First-principles data

r2SCAN run on MgAu2O4 (I41/a), (100) surface (remark: may be polar) finished: γ_surf = 1.5 J m⁻²
HSE06 run on Au2Cu13 (P-1), (001) surface, 11.0 Å thick film (remark: doubtful: it includes the strain energy of another functional's geometry) finished: γ_surf = 1.4 J m⁻²
r2SCAN run on NaY2F7 (R-3m), (10-14) surface finished: γ_surf = 0.5 J m⁻²
r2SCAN run on pyrite-type PtN2, (001) surface, 4.8 Å thick film (remark: doubtful: the cell's symmetry or starting geometry may have kept it from a lower structure) finished: γ_surf = -0.3 J m⁻²
r2SCAN run on V3Te (Pm-3n), (100) surface, a half-occupied layer of V termination above V2Te finished: γ_surf = 1.9 J m⁻²
r²SCAN+rVV10 run on Tl3AsS3 (R3m), (31-42) surface finished: γ_surf = 0.3 J m⁻²
PBEsol run on Mg4Au3Cu (R-3m), (11-20) surface, 11.4 Å thick film finished: γ_surf = 1.0 J m⁻²
r²SCAN+rVV10 run on elpasolite Cs2KBiF6, (110) surface finished: γ_surf = 0.3 J m⁻²
r²SCAN+U+rVV10 run on Li4Ni3Ti5O16 (P1), (110) surface finished: γ_surf = 1.1 J m⁻²
r2SCAN run on LiY2Mg2AlB12 (Pmm2), (011) surface finished: γ_surf = 2.0 J m⁻²
r²SCAN+rVV10 run on Cu3Be3AlSiTe8 (P-4), (103) surface finished: γ_surf = 0.6 J m⁻²
vdW-DF3-opt1 run on Sc3Ru2Co (P4/mmm), (101) surface, 11.9 Å film (remark: doubtful: it includes the strain energy of another functional's geometry) finished: γ_surf = 2.4 J m⁻²
r2SCAN run on Nb12MnIr3 (Fm-3), (111) surface finished: γ_surf = 2.7 J m⁻²
r2SCAN run on B2 NiAl (Pm-3m), (211) surface, spin-unpolarized finished: γ_surf = 2.1 J m⁻²
r²SCAN+rVV10 run on BiHf7Si7BO32 (Pmm2), (010) surface finished: γ_surf = 1.3 J m⁻²
r2SCAN run on AgZnInSe3 (Cm), (010) surface, 4.1 Å thick film finished: γ_surf = 0.3 J m⁻²